DFT results

Calculations on triclinic Cs2O7W2 (space group P-1, triclinic) with HSE06 yield a calculated E_g^dir of 6.13 eV. Calculations on trigonal As2Mg2Zn (space group P3m1, trigonal) with HSE06 yield a calculated E_g^dir of 1.42 eV and a calculated E_gap with SO coupling of 1.07 eV. Calculations on cubic CsF12Hg4Na3 (space group Im-3, cubic) with HSE06 yield a calculated E_g^dir of 2.96 eV, a calculated E_gap with SO coupling of 2.81 eV and a calculated smallest direct gap including spin–orbit coupling (SOC) of 2.81 eV. Calculations on monoclinic Ca2FeO12Si4Zn (space group C2, monoclinic) with HSE06 yield a calculated E_g^dir of 3.54 eV.